First-principles data

ZnH2Cl2 (space group P4_2/mmc) by r2SCAN+rVV10 shifted to the HSE06 gap => n_o(589 nm) 1.69, refractive index at 589 nm for light polarized along c 1.67
Cs3NdTm2Se6 (space group C2/m) by r2SCAN+rVV10 (remark: 4f levels left out) => E_hull 6 meV atom⁻¹, ρ_calc 5.86 g/cm3
chalcopyrite MgSnAs2 (space group I-42d), As vacancy by r2SCAN+rVV10 with HSE06 band edges => no-phonon line energy for hole trapping by the defect in charge state -1 0.77 eV, reorganization energy for hole capture by the q = -1 defect 0.22 eV, average vibrational quantum for hole capture by a center of charge -1 14 meV, S (Huang–Rhys, lower bound) for h⁺ capture at q = -1 15.9, classical energy barrier for hole capture by multiphonon emission at charge -1 0.34 eV, free-to-bound emission peak (radiative hole capture, initial q = -1) 0.55 eV
CrB-type HfAl (space group Cmcm) by r²SCAN => superconducting gap Δ 0.065 meV, superconducting London penetration depth 49 nm, coherence length 1300 nm, γ (with electron-phonon mass enhancement) 3.5 mJ/(K² mol of formula units), N(E_F) for both spins 0.51 per eV per atom, free-carrier plasma frequency 4.8 eV
ordered Hf0.5Zr0.5Ga (space group I4_1md) by r²SCAN => occupation n_5d per Hf atom 3.0, mean energy of the filled hafnium 5d states measured from the Fermi level -1.71 eV, occupation n_4d per Zr atom 3.0, mean energy of the filled zirconium 4d states measured from the Fermi level -1.61 eV, occupation n_4s per Ga atom 1.0, mean energy of the filled gallium 4s states measured from the Fermi level -6.78 eV
Ir2TaGa (space group P4/mmm) by r²SCAN => Ir–Ga nearest-neighbor distance 2.62 Å, Ir–Ta nearest-neighbor distance 2.79 Å
hexagonal yttrium phosphate (space group P6_222) by r²SCAN => average Bader volume of Y 12.6 Å^3, average Bader volume of P 2.7 Å^3, average Bader volume of O 15.8 Å^3
zinc oxide by r2SCANh => calculated min. direct gap 2.102 eV [measured: band gap = 3.2 eV (wurtzite)]